First-principles data

| compound | symmetry | functional | Lu 5d orbital occupancy per atom | barycentre of the filled part of the Lu 5d band referenced to the valence band edge Ev [eV] | Lu 4f orbital occupancy per atom | barycentre of the filled part of the Lu 4f band referenced to the valence band edge Ev [eV] | Ti 3d orbital occupancy per atom | barycentre of the filled part of the Ti 3d band referenced to the valence band edge Ev [eV] |
|---|---|---|---|---|---|---|---|---|
| tetragonal Ti2Lu2O5Se2 | I4/mmm | DFT-r2SCAN | 1.5 | -3.55 | 14 | -4.24 | 2.0 | -5.58 |